With HSE06, we obtain for cubic MoNiAl2 [Fm-3m] a unit cell volume of 213.7 Å³ and a number of atoms in the cell of 16.
Calculations on orthorhombic InCl [Cmcm] with r2SCAN yield a unit cell volume (Z = 4) of 235.4 Å³.
With r2SCAN, we obtain for tetragonal Au4Zn [I4/mmm] a unit cell volume of 168.0 Å³ and a number of formula units Z of 2.
Calculations on ThCl4 [I41/a] with r2SCAN+rVV10 yield a unit cell volume (20 atoms) of 527.6 Å³.
With GFN1-xTB (tight binding), we obtain for Rh a unit cell volume (4 atoms) of 56.89 Å³ and a volume per atom of 14.22 Å³.
With r2SCAN+rVV10, we obtain for monoclinic CoCu5 [P2/m] a unit cell volume (6 atoms) of 68.15 Å³ and a volume per atom of 11.36 Å³.
Calculations on triclinic Hf2Sn2Te5S3 [P1] with r2SCAN+D3(BJ) yield a unit cell volume of 361.0 Å³ and a number of atoms in the cell of 12.
With rev-vdW-DF2, we obtain for trigonal Mo4Se3Te5 [P3m1] a unit cell volume of 281.4 Å³ and a number of atoms in the cell of 12.
Calculations on orthorhombic Ba3ZrTi2O9 [Pmm2] with r2SCAN yield a unit cell volume of 205.2 Å³, a number of atoms in the cell of 15 and a volume per atom of 13.68 Å³.
With r2SCAN, we obtain for Ti3VAl2N2 [P3m1] a unit cell volume of 101.3 Å³, a number of atoms in the cell of 8 and a volume per atom of 12.66 Å³.
With EAM (force field), we obtain for orthorhombic AgCu9 [Pmmm] a unit cell volume of 124.4 Å³, a number of formula units Z of 1 and a volume per atom of 12.44 Å³.
With SevenNet-0 (machine-learned potential), we obtain for MgScGaO4 [R3m] a unit cell volume (hexagonal axes, 21 atoms) of 243.4 Å³.
Calculations on trigonal InAlPSb [P3m1] with PBEsol yield a unit cell volume of 107.8 Å³, a number of formula units Z of 1 and a volume per atom of 26.94 Å³.
Calculations on hexagonal Na6GeSe [P-6m2] with MACE-MPA-0 (machine-learned potential) yield a unit cell volume (8 atoms) of 217.1 Å³.
With r2SCAN, we obtain for TiW [Cmmm] a unit cell volume of 64.24 Å³ and a number of atoms in the cell of 4.
With vdW-DF-cx, we obtain for tetragonal LaCoZn6 [P4/mmm] (remark: not the ground state) a unit cell volume of 135.2 Å³ and a number of atoms in the cell of 8.